First-principles data

With DFT (r2SCAN), we obtain for Ba2YTaO6 in I4/m a conventional cell volume of 302.1 Å³ and a number of atoms in the cell of 20.